| Formula | Symmetry | Theory | Remark | Total spin moment per formula unit [μB] |
|---|---|---|---|---|
| Cs4InCrCl8 | Cmmm | r²SCAN+U | - | 0.00 |
| Ni$_{7}$Hg | Fm$\bar{3}$m, No. 225 | optB88-vdW | another spin order may be lower | 3.07 |
| Nd$_{2}$MgPd$_{2}$ | P4/mbm, No. 127 | r²SCAN | 4f moments left out | 0.00 |
| Mn4Ni5 | I4/mmm | LDA (VWN) | not the ground state | 13.88 |
| Na$_{4}$WO$_{5}$ | P$\bar{1}$, No. 2 | r²SCAN+U | - | 0.00 |
| Mg2InO4 | P1 | r²SCAN | the magnetic order is undecided | 0.33 |
| K$_{2}$MgMnF$_{6}$ | C2/m, No. 12 | LDA | another spin order may be lower | 5.0 |
| LaWO$_{3}$ | Pnma, No. 62 | r²SCAN | - | 0.00 |
| FePt$_{2}$Ni | P4/mmm, No. 123 | WC | - | 4.64 |
| HfTi$_{2}$O$_{6}$ | C2/m, No. 12 | r²SCAN | - | 0.00 |
| Gd$_{4}$CrOS$_{6}$ | Cc, No. 9 | r²SCAN | - | 0.00 |
| Cs3Nb9Sb7 | P-6m2 | r²SCAN+rVV10 | - | 0.00 |
| CuBS$_{2}$ | P3m1, No. 156 | r²SCAN+rVV10 | - | 0.00 |
| NaNi$_{2}$IO$_{6}$ | R3, No. 146 | r²SCAN+U | - | 0.00 |
| Ca5Rh2 | C2/c | r²SCAN | - | 0.00 |
| Pt$_{5}$Au | Pmmn, No. 59 | r²SCAN | the magnetic order is undecided | 0.95 |
| Ni$_{2}$Zr(CN$_{2}$)N$_{2}$ | P2$_{1}$/c, No. 14 | r²SCAN+rVV10 | - | 0.00 |
| ZrCrAs | Pnma, No. 62 | HSE06 | - | 0.00 |
| NiCoPt2O6 | R3 | r²SCAN+U | - | 0.00 |
| Si4SeS3 | P-1 | r²SCAN+rVV10 | - | 0.00 |
| Eu$_{2}$ZnAl$_{3}$ | R$\bar{3}$m, No. 166 | WC | another spin order may be lower | 14.31 |
| ZnGe2 | Cmcm | r²SCAN | - | 0.00 |
| SrAg | Cmcm, No. 63 | r²SCAN | - | 0.00 |
| Ca$_{2}$Bi$_{2}$Se$_{5}$ | P$\bar{3}$m1, No. 164 | HSE06 | - | 0.00 |
| ScFeIr6 | P4/mmm | r²SCAN | - | 0.00 |
| Nb$_{6}$Co$_{16}$Ge$_{7}$ | Fm$\bar{3}$m, No. 225 | r²SCAN | - | 0.00 |
| Li$_{2}$AgVO$_{3}$ | P4$_{2}$/mnm, No. 136 | r²SCAN | another spin order may be lower | 1.4 |
| Ba2NCl | R-3m | r²SCAN+rVV10 | - | 0.00 |
| Mn$_{4}$PtO$_{5}$ | P2/m, No. 10 | PBE+U | - | 0.1 |
| IrPS | Pmn2$_{1}$, No. 31 | PBE | - | 0.00 |
| K$_{2}$CuNpO$_{6}$ | I4/m, No. 87 | r²SCAN+U | - | 0.00 |
| CuAl$_{4}$MnSe$_{8}$ | R3m, No. 160 | r²SCAN | another spin order may be lower | 4.00 |